Simulation summary

Task: estimate the r²SCAN+rVV10 result for Zn (0001) in contact with V-terminated aluminium diboride-structured VB₂ (0001).
Answer: interface separation energy 3.53 J/m^2, W_ad (capped at 2γ_metal) 1.15 J/m^2, wetting angle 0 degrees and interface distance d_int 2.16 Å

Q: What does HSE06 hybrid DFT give for C17H14N2O (space group P-1)?
A: The calculated band gap is 4.10 eV.

Task: estimate the r²SCAN+U result for CaMn₃V₄O₁₂ (space group C2/m).
Answer: mean atomic volume 10.2 Å^3/atom

Q: What does DFT-LDA give for C14H10N4O4 (space group P-1)?
A: The calculated band gap is 2.46 eV.

Task: estimate the r2SCAN meta-GGA result for ScPt₅Sb (space group P4/mmm) (remark: metallic, and in good metals electrons carry most of the heat).
Answer: B/G 2.59, P-wave velocity V_P 4.32 km s⁻¹, transverse sound velocity 2.18 km s⁻¹, average sound velocity 2.44 km s⁻¹, Θ_D 281 K and lower limit of lattice thermal conductivity 0.72 W/(m K)

Q: What does r2SCAN meta-GGA give for ferruccite (sodium borofluoride) (space group Cmcm)?
A: The avg. on-site spring constant k of Na is 44 N/m, the avg. on-site spring constant k of B is 610 N/m and the avg. on-site spring constant k of F is 225 N/m.

Task: estimate the PET-MAD-S 1.6 (machine-learned potential) result for CsAg₂Bi (space group Pmmn).
Answer: mean atomic volume 34.8 Å^3/atom

Q: What does r²SCAN+U+rVV10 give for NiFeCl₅ (space group C2/c)?
A: The ⟨q_Bader⟩(Ni) is 1.19 e, the ⟨q_Bader⟩(Fe) is 1.62 e and the ⟨q_Bader⟩(Cl) is -0.56 e.

Task: estimate the HSE06 hybrid DFT result for Ba₂CaNi₃F₁₂ (space group R-3m).
Answer: highest Ni on-site moment magnitude within atom-centered spheres 1.75 μB

Task: estimate the r2SCAN meta-GGA result for Sr₅Au₂Ga (space group I4/mcm).
Answer: EFG asymmetry parameter η at the Ga site 0.00

Q: What does r²SCAN + spin-orbit coupling give for V₃MnRu₂ (space group P4/mmm)?
A: The magnetocrystalline anisotropy constant is -0.36 MJ/m³, the magnetocrystalline energy is -0.045 meV per magnetic atom and the magnetic polarization J (spin only) is 0.15 T.

Task: estimate the r²SCAN+rVV10 result for the (101) surface of CON6 (space group Pnma).
Answer: surface energy γ 0.14 J/m^2